Calculated properties

| Formula | Symmetry | Case | Functional | Volume per atom [Å3/atom] |
|---|---|---|---|---|
| Sn3InO | Pm-3m | - | DFT (r2SCAN) | 23.0 |
| orthorhombic Ba2PtSi3 (barium platinum silicide) | Fmmm, #69 | - | DFT (r2SCAN) | 25.6 |
| orthorhombic ordered ZnS0.25Se0.5Te0.25 | Pmm2, #25 | - | DFT-LDA | 22.3 |
| tetragonal Zr2TaC2N | I4/mmm, #139 | - | HISS | 11.9 |
| tetragonal Zn3BeN2O | P4/mmm, #123 | - | hybrid DFT (HSE06) | 10.2 |
| orthorhombic HfNb8B12 (hafnium niobium boride) | Immm, #71 | - | DFT (r2SCAN) | 10.6 |
| BaSrAl4S8 | C222 | -2% biaxial strain in the (100) plane | hybrid DFT (HSE06) | 23.9 |
| hexagonal TmYH2Br4 | P-6m2, #187 | - | r2SCAN+rVV10 | 21.6 |